At the rev-vdW-DF2 level, 1T-HfSe2 shows a unit cell volume of 75.74 Å³ and a number of atoms in the cell of 3.